Rb<sub>4</sub>P<sub>2</sub>S<sub>6</sub> [P2<sub>1</sub>/c] was studied in r²SCAN+rVV10, where its cell volume V (Z = 4) equals 1423 Å³ and its volume per atom equals 29.64 Å³. Within DFT-LDA, SnMg<sub>2</sub>GeO<sub>6</sub> [R3] is found to have a cell volume V (hexagonal axes) of 306.8 Å³ and a number of formula units Z of 3. BaPdSiGe2 [#107] was studied in r²SCAN+SOC, where its cell volume V equals 210.7 Å³, its number of atoms in the cell equals 10 and its volume per atom equals 21.07 Å³. Within DFT (PBEsol), Ru<sub>6</sub>WNbSi<sub>4</sub> [I4/mmm] is found to have a volume of the conventional unit cell (24 atoms) of 315.6 Å³. Within rev-vdW-DF2, W<sub>2</sub>Nb<sub>2</sub>Se<sub>5</sub>Te<sub>3</sub> [P3m1] is found to have a volume of the unit cell of 275.9 Å³ and a number of formula units Z of 1. Within DFT (PBEsol), As<sub>2</sub>TeO<sub>6</sub> [Cmce] is found to have a conventional cell volume of 497.6 Å³ and a number of atoms in the cell of 36. Within DFT (PBE), AlGaSc<sub>2</sub>O<sub>6</sub> [R3] is found to have a unit cell volume (hexagonal axes, 30 atoms) of 318.8 Å³. InCuC<sub>4</sub>N<sub>4</sub> [P-43m] was studied in SevenNet-0 (machine-learned potential), where its volume of the unit cell (Z = 1) equals 228.5 Å³ and its volume per atom equals 22.85 Å³. In<sub>3</sub>Ag<sub>2</sub> [C2/m] was studied in optB88-vdW (remark: doubtful: it relaxed to a cell whose proportions differ from the given one's by over 8%), where its volume of the conventional unit cell (10 atoms) equals 230.3 Å³. Within PET-OMAD-S+D3(BJ) (machine-learned potential), Sn<sub>2</sub>Zn<sub>3</sub>MgSi<sub>2</sub>N<sub>8</sub> [C2] is found to have a volume of the conventional unit cell of 372.0 Å³ and a number of formula units Z of 2. In<sub>2</sub>TeS [P-6m2] was studied in r²SCAN+rVV10, where its unit cell volume equals 246.0 Å³ and its number of formula units Z equals 2. CsCl-type RhMg [Pm-3m] was studied in r2SCAN meta-GGA, where its unit-cell volume equals 29.46 Å³ and its number of formula units Z equals 1. Within r2SCAN meta-GGA, Mg6Ag2Zn [P-3m1] is found to have a unit cell volume of 171.9 Å³ and a number of formula units Z of 1. NaScSe<sub>2</sub>O<sub>6</sub> [Pnma] was studied in MS2, where its unit cell volume (40 atoms) equals 574.8 Å³. Within r2SCAN meta-GGA, GaZn<sub>2</sub>NaO<sub>4</sub> [I-42m] is found to have a unit-cell volume (16 atoms) of 196.8 Å³. Within r²SCAN+D3(BJ), Zr2I5Br [Amm2] is found to have a unit-cell volume of 604.0 Å³ and a number of atoms in the cell of 16. Within PET-OMat-S (machine-learned potential), NbTiZrN<sub>3</sub> [P3m1] is found to have a unit cell volume (Z = 1) of 65.47 Å³. NbTaN<sub>2</sub> [Pmmn] was studied in SevenNet-l3i5 (machine-learned potential), where its cell volume equals 87.48 Å³, its number of formula units Z equals 2 and its volume per atom equals 10.94 Å³. Within r²SCAN+rVV10, 3R-WSe2 [R3m] is found to have a volume of the conventional unit cell (hexagonal axes, Z = 3) of 186.4 Å³. Ba2GeO4 [Ama2] was studied in r²SCAN+D3(BJ)-ATM, where its unit cell volume (Z = 4) equals 497.8 Å³ and its volume per atom equals 17.78 Å³. Within DFT (PBE), Ru2Cu3Al5 [P4/mmm] is found to have a unit cell volume (10 atoms) of 134.8 Å³ and a volume per atom of 13.48 Å³. Within DFT (PBE), FeLaSi [I4<sub>1</sub>md] is found to have a cell volume (Z = 4) of 249.5 Å³. β-Si<sub>3</sub>N<sub>4</sub> was studied in MACE-MPA-0 (machine-learned potential), where its volume of the conventional unit cell equals 148.2 Å³ and its number of formula units Z equals 2. Sn<sub>3</sub>SiGe<sub>4</sub>C<sub>8</sub> [Fmm2] was studied in PET-OMat-S (machine-learned potential), where its volume of the conventional unit cell equals 860.0 Å³ and its number of formula units Z equals 4. Ag<sub>4</sub>Y<sub>4</sub>SeS<sub>3</sub>Te<sub>4</sub> [Cm] was studied in DFT (PBEsol), where its unit cell volume equals 801.1 Å³ and its number of atoms in the cell equals 32. NiZnAgF<sub>6</sub> [C2/c] was studied in r²SCAN+U, where its cell volume V (Z = 4) equals 452.2 Å³. Within r2SCAN meta-GGA, Sn<sub>8</sub>PtCu [C222] is found to have a cell volume of 479.6 Å³ and a number of atoms in the cell of 20. Within r2SCAN meta-GGA, SrCa2Cu9 [R-3m] is found to have a volume of the conventional unit cell (hexagonal axes, 36 atoms) of 591.1 Å³ and a volume per atom of 16.42 Å³. Within r2SCAN meta-GGA, Lu3ScHfN4 [Cm] is found to have a unit cell volume (Z = 2) of 253.7 Å³ and a volume per atom of 14.10 Å³. Within HISS, Ag5Al [P4/mmm] is found to have a cell volume of 103.5 Å³ and a number of atoms in the cell of 6. Within DFT-LDA, Sn<sub>2</sub>TiHfC<sub>4</sub> [P3m1] is found to have a cell volume of 119.8 Å³, a number of atoms in the cell of 8 and a volume per atom of 14.98 Å³. Within MACE-MPA-0+D3(BJ) (machine-learned potential), AlKTe<sub>2</sub> [P4<sub>2</sub>/m] is found to have a unit cell volume (Z = 2) of 361.8 Å³ and a volume per atom of 45.22 Å³.